DFT results

MACE-MPA-0 (machine-learned potential) run on Ta2Mo in P4/mmm finished: unit-cell volume (Z = 2) = 104.1 Å³
HISS run on Fe₆BSiGe in P6̄, No. 174 finished: unit-cell volume (Z = 1) = 102.8 Å³, volume per atom = 11.42 Å³
r2SCAN run on BiInHf₂O₈ in P2, No. 3 finished: unit-cell volume (12 atoms) = 151.2 Å³
r2SCAN run on La₆Pt₃Ag in P2₁/m, No. 11 finished: unit-cell volume (Z = 2) = 633.2 Å³, volume per atom = 31.66 Å³
PBEsol run on Cs₂BrIF₂ in I4mm, No. 107 finished: unit-cell volume (12 atoms) = 380.6 Å³, volume per atom = 31.72 Å³
SevenNet-l3i5+D3(BJ) (machine-learned potential) run on ZrGe₂SiO₈ in Cmm2, No. 35 finished: unit-cell volume = 240.8 Å³, number of formula units Z = 2
PBEsol run on BaAg₂Al₃ in P6/mmm, No. 191 finished: unit-cell volume (6 atoms) = 125.3 Å³
r2SCAN run on Sc3CuIn3Si2 in P-62m finished: unit-cell volume = 172.4 Å³, number of atoms in the cell = 9, volume per atom = 19.16 Å³
rev-vdW-DF2 run on TlAc2I2 in P-3m1 finished: unit-cell volume (Z = 1) = 212.8 Å³
r2SCAN run on Gd₃Cu₃Sb₄ in I4̄3d, No. 220 finished: unit-cell volume = 892.8 Å³, number of formula units Z = 4
r2SCAN run on CsSbSe₂ in Cc, No. 9 finished: unit-cell volume (Z = 4) = 721.3 Å³
PBE run on ordered MnSe₀.₅S₀.₅ in R3̄m, No. 166 finished: unit-cell volume (hexagonal axes) = 217.8 Å³, number of atoms in the cell = 12